| crystal | symmetry | experiment | functional | result |
|---|---|---|---|---|
| CsAlF4 | P-62m | - | r2SCAN | density 4.07 g/cm^3; energy relative to competing phases -15 meV/atom; cohesive energy per atom 4.95 eV/atom |
| NaAgF$_{4}$ | I4/mcm | density = 4.23 g/cm³ (KBrF4 type, powder, X-ray density) | r²SCAN+rVV10 | density 4.46 g/cm^3; energy relative to competing phases -96 meV/atom; cohesive energy per atom 3.22 eV/atom |
| KBaSeCl | R3m | - | vdW-DF-cx | density 3.52 g/cm^3; energy relative to competing phases 82 meV/atom |
| CsAsO2 | P-4 | - | r2SCAN | density 4.21 g/cm^3; cohesive energy per atom 3.92 eV/atom |
| K$_{4}$Sr$_{2}$Sb$_{2}$O | I4/mmm | - | r2SCAN | density 3.57 g/cm^3; energy relative to competing phases 58 meV/atom; cohesive energy per atom 2.84 eV/atom |
| Ba$_{4}$Fe$_{3}$ZrO$_{12}$ | Im$\bar{3}$ | - | r²SCAN+U | density 6.34 g/cm^3 |
| Eu$_{3}$S$_{2}$F$_{4}$ | I4/mmm | - | r2SCAN | density 6.43 g/cm^3; cohesive energy per atom 5.18 eV/atom |
| Li$_{2}$AgBi | F$\bar{4}$3m | - | r²SCAN+rVV10 | density 7.13 g/cm^3; energy relative to competing phases 40 meV/atom; cohesive energy per atom 2.62 eV/atom; D(E$_{F}$) 0.01 per eV per atom |
| LiEuMgF$_{5}$ | Amm2 | - | r2SCAN | density 5.06 g/cm^3; energy relative to competing phases 46 meV/atom; cohesive energy per atom 4.95 eV/atom |
| PbLa$_{2}$CoO$_{6}$ | P2$_{1}$/c | - | r2SCAN | density 7.76 g/cm^3; energy relative to competing phases 99 meV/atom; cohesive energy per atom 5.65 eV/atom |
| Ba$_{2}$OBr$_{2}$ | Ibam | - | r²SCAN+rVV10 | density 4.83 g/cm^3; energy relative to competing phases -29 meV/atom; cohesive energy per atom 4.80 eV/atom |
| bismuth orthoniobate | I$\bar{4}$m2 | BiNbO4 (phase not stated): density = 7.297 g/cm³ (from XRD lattice parameters) | r2SCAN | density 6.43 g/cm^3; cohesive energy per atom 5.48 eV/atom |
| AgBa2ScO4 | P4/mmm | - | r2SCAN | density 5.71 g/cm^3; energy relative to competing phases -14 meV/atom; cohesive energy per atom 5.51 eV/atom |
| Al$_{3}$AsO$_{6}$ | P$\bar{3}$ | - | r²SCAN+D4 | density 4.02 g/cm^3; energy relative to competing phases 17 meV/atom |
| LiFeTeBr | P4/nmm | - | r2SCAN | density 4.23 g/cm^3; energy relative to competing phases 49 meV/atom; cohesive energy per atom 3.35 eV/atom |
| MoSiTe$_{3}$ | R$\bar{3}$ | - | r²SCAN+rVV10 | density 5.88 g/cm^3; energy relative to competing phases 115 meV/atom; cohesive energy per atom 3.79 eV/atom |